Simulation summary

Within DFT-r2SCAN, IrPdPt2 in P4/mmm is found to have a unscreened plasma energy of free electrons of 6.79 eV, a least unscreened plasma energy over polarisations of 6.19 eV, a plasmonic quality −ε1/ε2 at 633 nm of 0.98, a sunlight absorbed by an opaque piece of 20 %, a daylight through a 10 nm film of 14 % and a width of hyperbolic range of 0.00 eV. Within r²SCAN+U, NiSO$_4$·H$_2$O in C2/c is found to have an electrons per atom (filled shells, Ni 3d) of 8.2, a band centre from the valence band top (filled shells, Ni 3d) of -2.40 eV, an electrons per atom (filled shells, H 1s) of 0.4, a band centre from the valence band top (filled shells, H 1s) of -7.84 eV, an electrons per atom (filled shells, S 3p) of 1.2 and a band centre from the valence band top (filled shells, S 3p) of -6.47 eV. Ba2Co4O7Cl in P-1 was studied in r²SCAN+U, where its states at the Fermi level per eV per atom of its element (Ba 5d) equals 0.032, its states at the Fermi level per eV per atom of its element (Co 3d) equals 0.77, its states at the Fermi level per eV per atom of its element (Cl 3p) equals 0.004 and its states at the Fermi level per eV per atom of its element (O 2p) equals 0.13. Within r²SCAN + SOC, CePH in P6$_3$/mmc is found to have a valence spin splitting of 0.00 meV, a valence spin splitting coefficient α of 0.00 eV Å, a conduction spin splitting of 0.00 meV and a conduction spin splitting coefficient α of 0.00 eV Å. Within DFT-r2SCAN, SrLaCuOsO$_6$ in P1 is found to have an electron effective mass of 5.60 m_e. Within DFT-r2SCAN, scandium cobalt silicide (Sc$_2$CoSi$_2$) in Pbam is found to have a largest spin moment within a sphere of 0.72 μB and a best other order less best altermagnet of -12 meV per magnetic atom. Within r²SCAN+rVV10, barium yttrium aluminum selenide (Ba$_2$YAlSe$_5$) in P$\bar{1}$ is found to have an electron density of states mass of 0.61 m_e, an effective density of conduction states at 300 K of 1.2e+19 per cm³, a distance to the next conduction band of 0.91 eV, a hole mass of 0.84 m_e, a hole density of states mass of 1.1 m_e and an effective density of valence states at 300 K of 3e+19 per cm³. the Nb-Pd-Cu compound NbPd$_5$Cu$_2$ in I4/mmm was studied in DFT-r2SCAN, where its interband ε2 (3 eV) equals 20 and its interband ε2 (5 eV) equals 6.4. hafnium zirconium sulfide (HfZrS$_6$) in Pm was studied in r²SCAN+rVV10, where its energy above hull equals 0.0 meV/atom, its cohesive energy equals 5.31 eV/atom, its density equals 4.64 g/cm³ and its formation energy with spin-orbit coupling equals -1.414 eV/atom. Within r²SCAN with HSE06 band edges, $\mathrm{Al_{Zn}}$ in cadmium zinc oxide (Cd$_3$ZnO$_4$) in Pmn2$_1$ (optimal growth conditions for forming the defect) (remark: further charges may be stable; Its formation energy is below zero at every Fermi level, so either the crystal takes up this defect in bulk, or a competing phase that would limit it isn't listed) is found to have a formation energy with Fermi level in mid gap of -1.59 eV. Within r²SCAN+rVV10, I-42d SiO2(101) on I41/amd YPO4(110) is found to have a shortest distance across of 1.69 Å. Within DFT-r2SCAN, indium aluminum oxide (InAlO$_3$) in P6$_3$/mmc is found to have a lattice thermal conductivity along a at 300 K by the Boltzmann equation in r2SCAN of 30.20 W/(m K), a lattice thermal conductivity along b at 300 K by the Boltzmann equation in r2SCAN of 30.20 W/(m K), a lattice thermal conductivity along c at 300 K by the Boltzmann equation in r2SCAN of 26.32 W/(m K), a free path beyond which half of the heat is carried at 300 K by the Boltzmann equation in r2SCAN of 102.3 nm, a mean lattice thermal conductivity with one isotope of each element at 300 K by the Boltzmann equation in r2SCAN of 28.96 W/(m K) and a share of the heat-carrying phonons' scattering that is by four-phonon collisions at 300 K by the Boltzmann equation in r2SCAN of 2.6 %.